Calculations on amorphous Al82Hf18 oxide with r2SCAN+rVV10 (remark: a learned potential made the glass) yield an electronic dielectric constant εel of 3.12 and a static relative permittivity of 10.6.
Calculations on orthorhombic AlBa3P3 in No. 64 (at 600 K) with r2SCAN+rVV10 yield a lattice contribution to the thermal conductivity along a within one grain of size 100 nm of 0.70 W/(m·K), a single-grain lattice thermal conductivity κl (b axis, 100 nm grain) of 0.68 W/(m·K) and a lattice contribution to the thermal conductivity along c within one grain of size 100 nm of 0.69 W/(m·K).
Calculations on La3Fe2O10 in C2/m with DFT (r2SCAN) yield a volume of 12.8 Å3/atom.
With HISS, we obtain for cubic Al4Ni3Pt in No. 229 a volume of 12.4 Å3/atom.
With DFT (r2SCAN), we obtain for tetragonal Al3Pt2Ru2Ti in No. 99 a near-Fermi-level density of states (DOS, window half-width ≈ 0.2 eV) of 0.272 states/eV per atom.
Calculations on CaMnO3 in R-3 with r2SCAN+U yield a conduction-band effective mass parallel to the ab plane of 3.8 m_0 and an effective electron mass in the c direction of 46 m_0.
With r2SCAN+U shifted to the HSE06 gap, we obtain for KFe(SO4)2 in C2/m a static refractive index n(0) of 1.68, a clamped-ion dielectric permittivity ε(∞) of 2.81, a real part of the complex refractive index at 589 nm of 1.72, a long-wavelength birefringence of 0.011, a birefringence value (Δn) at λ = 589 nm of 0.020 and a Vd of 20. In experiments on KFe(SO4)2 (C2/m), the refractive index is 1.684 (yavapaiite, at 589 nm, middle principal value).
Calculations on a missing In atom in monoclinic AgInTe3Zn in No. 8 with r2SCAN+rVV10 with HSE06 band edges (remark: further charges may be stable) yield a (-/0) acceptor level above the valence band of 0.03 eV, a (-/0) acceptor level below the conduction band of 0.99 eV, a (3-/2-) triple acceptor level above the valence band of 0.73 eV and a (3-/2-) triple acceptor level below the conduction band of 0.29 eV.
With r2SCAN+rVV10, we obtain for Fd-3m Si(111) on P63/mmc BN(0001) a shortest interatomic distance across the interface of 3.13 Å.
With r2SCAN+rVV10 with HSE06 band edges, we obtain for the triclinic HfZrO4(001) [baddeleyite (001)]/MnS(100) heterojunction a valence band offset Ev(HfZrO4) − Ev(MnS) of -2.81 eV and a conduction band offset Ec(HfZrO4) − Ec(MnS) of -0.26 eV.
With r2SCAN+U, we obtain for monoclinic Br4TlU in No. 15 a spin splitting between the valence band edges of 1.44 eV and a CBM offset between the two spin channels of 1.20 eV.
Calculations on orthorhombic La2PdZn in No. 38 with PET-OMAD-S (machine-learned potential) (remark: doubtful: it relaxed to a cell whose proportions differ from the given one's by over 8%) yield a frequency of the lowest Γ-point optical mode (negative values denote imaginary frequencies) of 71.25 1/cm.